First-principles data

amorphous Zn50W20Ge15Si15 oxide was studied in r2SCAN with HSE06's shift (remark: a learned potential made the glass), where its theoretical Tauc-plot optical bandgap equals 4.32 eV and its RI at 633 nm equals 1.860.
glassy Hf0.61Lu0.29Si0.1O1.855 was studied in r2SCAN with HSE06's shift (remark: a learned potential made the glass), where its theoretical Tauc-plot optical bandgap equals 5.571 eV and its RI at 633 nm equals 2.006.